DFT results

Crystal  Space group  System  Functional  Remark  Result
C12H6N4O2Zn  Pc  electrons  HSE06 + SOC  -  Seebeck coefficient S at T = 900 K and doping concentration 1e+18 cm⁻³ -750 uV/K; Seebeck coefficient S at T = 900 K and doping concentration 1e+19 cm⁻³ -552 uV/K; Seebeck coefficient S at T = 900 K and doping concentration 1e+20 cm⁻³ -352 uV/K; Seebeck coefficient S at T = 900 K and doping concentration 1e+21 cm⁻³ -146 uV/K
Pd8SiBi2  C2/m  -  r2SCAN  -  distance between the nearest palladium and silicon atoms 2.32 Å; distance between the nearest palladium and bismuth atoms 2.77 Å
ZnGa12Al6  R-3  -  r2SCAN  -  plasma energy 6.24 eV; vF,rms 8.75 ×10⁵ m/s; ρ0λ product 11.7 ×10⁻¹⁶ Ω m²; minimum plasma frequency 6.06 eV; largest intraband plasma frequency 6.58 eV; product of bulk resistivity and mean free path (ρ0λ) along the optimal axis 10.6 ×10⁻¹⁶ Ω m²
C12H8AgN5O3  C2  at 3 GPa  DD-r²SCANH  -  computed Eg 4.5 eV
La3Zn4Si4  Immm  -  r2SCAN  metallic, and in good metals electrons carry most of the heat  ratio of bulk to shear moduli (K/G) 1.41; longitudinal elastic wave velocity (vl) 5.37 km s⁻¹; sound velocity vT (shear mode) 3.24 km s⁻¹; average sound velocity 3.59 km s⁻¹; Debye temperature (ΘD) 390 K; κph,min 0.88 W/(m K)
VMo2B2  P4/mbm  -  r2SCAN  -  volume per atom 11 Å³ per atom
Sc(SO4)Cl  P4/nmm  -  r2SCAN  -  Vzz at the O nucleus 14.0 ×10²¹ V/m²; ηQ(O) 0.08; abs(CQ) for O 8.66 MHz; highest O NQR frequency 2.60 MHz
ZrPdNiSn  F-43m  -  PBEsol  -  C44 64.11 GPa; isotropic Poisson ratio (VRH) 0.411
AlGeP  P3m1  electrons as charge carriers  r²SCAN + SOC  The undoped crystal's own electrons and holes change the coefficient by 10 μV/K or more up to 10¹⁸ per cm³ at 900 K, and the second set's often at heavier doping and lower temperature too. Those values hang on the gap, and on giving electrons and holes the same relaxation time. r2SCAN usually makes a gap too narrow. HSE06 gives these bands a gap of 1.20 eV  Seebeck coefficient S at T = 900 K and doping concentration 1e+18 cm⁻³ -569 uV/K; Seebeck coefficient S at T = 900 K and doping concentration 1e+19 cm⁻³ -476 uV/K; Seebeck coefficient S at T = 900 K and doping concentration 1e+20 cm⁻³ -284 uV/K; Seebeck coefficient S at T = 900 K and doping concentration 1e+21 cm⁻³ -121 uV/K
CsMnPuI6  P312  -  HSE06  -  computed Eg 2.9 eV
Rb3Ca2SnCl9  P-3m1  -  HSE06  -  computed Eg 4.6 eV
TlThCl5  Immm  -  r²SCAN+rVV10  -  Vzz at the Tl nucleus 8.29 ×10²¹ V/m²; ηQ(Tl) 0.32; Vzz at the Th nucleus 33.1 ×10²¹ V/m²; ηQ(Th) 0.16; abs(CQ) for Th 2487 MHz; highest Th NQR frequency 742 MHz
BaNiIr2  R-3m  iridium-193 Mössbauer spectra  r2SCAN  -  isomer shift at Ir nuclei with respect to a metallic Ir absorber 1.93 mm/s
Mg2InTaO6  R3  -  r2SCAN  signs depend on the cell's orientation  Pockels coefficient r33 5.67 pm/V; Pockels coefficient r51 1.29 pm/V; Pockels coefficient r22 -0.96 pm/V; Pockels coefficient r13 -0.75 pm/V; Pockels coefficient r11 -0.50 pm/V; Pockels coefficient r41 -0.09 pm/V
V12RhPt3  Pmmm  -  r2SCAN  -  computed band gap including spin-orbit coupling 0.00 eV
RhTeCl  C2/m  -  r²SCAN and r²SCAN+rVV10  -  highest infrared-active longitudinal optical mode frequency 258 1/cm